Calculated properties

Q: What does PET-OMAD-S+D3(BJ) (machine-learned potential) give for rutile (O₂Ti)?
A: The conventional cell volume (6 atoms) is 60.94 Å³.

Task: estimate the r2SCAN+rVV10 result for CdBe2Se3 [Fdd2].
Answer: volume of the unit cell 1951 Å³, number of formula units Z 16 and volume per atom 20.32 Å³

Q: What does PBEsol give for Bi2O2Se [I4/mmm]?
A: The unit cell volume is 182.4 Å³ and the number of formula units Z is 2.

Task: estimate the r2SCAN result for Mo₁₃V₃ [Amm2].
Answer: unit-cell volume 485.8 Å³, number of formula units Z 2 and volume per atom 15.18 Å³

Task: estimate the PBEsol result for Rh₂Ta [Immm].
Answer: conventional cell volume (Z = 2) 88.82 Å³ and volume per atom 14.80 Å³

Task: estimate the r2SCAN result for Cd₂S₃Zn [Imm2].
Answer: conventional cell volume 279.4 Å³ and number of formula units Z 2

Q: What does r2SCAN give for MnFePt6 [P4/mmm]?
A: The unit cell volume is 118.8 Å³ and the number of atoms in the cell is 8.

Task: estimate the r2SCAN+U+rVV10 result for MnO₈S₂ [C2/m].
Answer: unit cell volume 271.3 Å³, number of formula units Z 2 and volume per atom 12.33 Å³

Task: estimate the PBEsol result for GeSiV₂Zr₂ [P4mm].
Answer: cell volume (6 atoms) 97.19 Å³ and volume per atom 16.20 Å³

Q: What does r2SCAN give for B₂C₂Y [P4/mbm]?
A: The cell volume V is 102.1 Å³, the number of atoms in the cell is 10 and the volume per atom is 10.21 Å³.

Q: What does PBEsol give for GeSi3O8 [C2]?
A: The unit-cell volume is 349.2 Å³ and the number of formula units Z is 2.

Task: estimate the r2SCAN result for CdHgZn2Te2Se2 [P1].
Answer: cell volume V (8 atoms) 228.8 Å³ and volume per atom 28.60 Å³

Q: What does PET-OMat-S (machine-learned potential) give for Zn [Fmmm] (remark: doubtful: it relaxed to a cell whose proportions differ from the given one's by over 8%)?
A: The cell volume V is 61.80 Å³, the number of atoms in the cell is 4 and the volume per atom is 15.45 Å³.

Q: What does PBEsol give for HfN₂Sc₂ [Immm]?
A: The unit cell volume is 136.4 Å³ and the number of atoms in the cell is 10.

Task: estimate the LDA result for GeOS [Cm].
Answer: conventional cell volume 355.5 Å³ and number of atoms in the cell 24

Task: estimate the PBEsol result for HgRhZr₂ [P4/mmm].
Answer: unit cell volume 75.61 Å³ and number of formula units Z 1